First-principles data

- Na3Pt9B5 (space group Cmcm): r²SCAN (ρλ)_max (worst transport axis) 75.5 ×10⁻¹⁶ Ω m²